KRbCl<sub>2</sub>F<sub>12</sub> [R-3, No. 148], +1% biaxial strain in the (11-20) plane; DFT-PBEsol (remark: doubtful); reciprocal of the direction-averaged inverse hole effective mass 4.957 mₑ